## Au<sub>2</sub>CuGeP<sub>2</sub> (Pc, no. 7)
r2SCAN+rVV10 results
cell volume: 1311 Å³
number of atoms in the cell: 72

## CsKTe<sub>3</sub> (cesium potassium telluride) (Cmc2<sub>1</sub>, no. 36)
HSE results
cell volume: 878.0 Å³
number of formula units Z: 4

## Na3Ba3AsSb2 (P-62m)
DFT-LDA results
cell volume: 285.8 Å³
number of formula units Z: 1

## W<sub>2</sub>S<sub>3</sub>Se (P3m1, no. 156)
PBE+D3(BJ) results
cell volume: 107.7 Å³
number of formula units Z: 1
volume per atom: 17.96 Å³

## WSiO<sub>4</sub> (I4<sub>1</sub>md, no. 109)
DFT-LDA results
cell volume: 221.4 Å³
number of atoms in the cell: 24

## MoO<sub>3</sub> (molybdenum(VI) oxide) (P4/nmm, no. 129)
r²SCAN results
cell volume: 113.7 Å³
number of formula units Z: 2

## CuScTi10O22 (C2/m)
r2SCAN+U results
cell volume: 1568 Å³
number of formula units Z: 4

## In<sub>3</sub>AsSe<sub>2</sub>S (R3m, no. 160)
HSE06+D3 results
cell volume (hexagonal axes, 21 atoms): 539.3 Å³

## WMoO<sub>6</sub> (tungsten molybdenum oxide) (Fm-3m, no. 225)
GGA-PBEsol results
cell volume: 436.5 Å³
number of formula units Z: 4

## Ru2Cu (Fm-3m)
GGA-PBEsol results
cell volume (Z = 4): 173.7 Å³
volume per atom: 14.47 Å³

## Pd-Au-Cu compound PdAuCu<sub>3</sub> (C2/c, no. 15)
EAM (force field) results
cell volume (20 atoms): 271.4 Å³
volume per atom: 13.57 Å³

## Nb2CN (P63/mmc)
r²SCAN results
cell volume: 89.70 Å³
number of atoms in the cell: 8

## FrLuTe<sub>2</sub> (francium lutetium telluride) (P6<sub>3</sub>/mmc, no. 194)
r2SCAN+SOC results
cell volume: 312.6 Å³
number of formula units Z: 2
volume per atom: 39.07 Å³

## Ba<sub>2</sub>AsTaS<sub>6</sub> (R-3, no. 148)
GGA-PBE results
cell volume (hexagonal axes): 726.9 Å³
number of atoms in the cell: 30

## Be<sub>2</sub>FeP<sub>2</sub>O<sub>8</sub> (P-3, no. 147)
r2SCAN+U results
cell volume: 132.0 Å³
number of formula units Z: 1
volume per atom: 10.15 Å³

## BiFeO4 (I41md)
r2SCAN+U results
cell volume (Z = 4): 291.4 Å³

## Sr<sub>3</sub>Cu<sub>2</sub>Si<sub>3</sub> (strontium copper silicide) (Amm2, no. 38)
r²SCAN results
cell volume: 415.2 Å³
number of atoms in the cell: 16
volume per atom: 25.95 Å³

## Ti2WNi (P4/mmm)
PET-OMat-S (machine-learned potential) results
cell volume (4 atoms): 59.50 Å³

## CeTaN<sub>3</sub> (cerium tantalum nitride) (R3c, no. 161)
r²SCAN results
cell volume (hexagonal axes): 385.8 Å³
number of formula units Z: 6
volume per atom: 12.86 Å³

## BaSrCdAs<sub>2</sub> (barium strontium cadmium arsenide) (Cmc2<sub>1</sub>, no. 36)
PET-OMat-S (machine-learned potential) results
cell volume (20 atoms): 626.1 Å³
volume per atom: 31.31 Å³

## ordered Cs<sub>0.25</sub>Rb<sub>1.75</sub>O (P-43m, no. 215)
GGA-PBEsol results
cell volume (12 atoms): 308.1 Å³

## VPdNi<sub>2</sub>Ge<sub>2</sub> (vanadium palladium nickel germanide) (P4mm, no. 99)
SevenNet-0 (machine-learned potential) results
cell volume (Z = 1): 81.95 Å³

## WV2Ru (Fm-3m)
r²SCAN results
cell volume (16 atoms): 222.5 Å³

## NbAu2 (P6/mmm)
optB86b-vdW results
cell volume (3 atoms): 51.53 Å³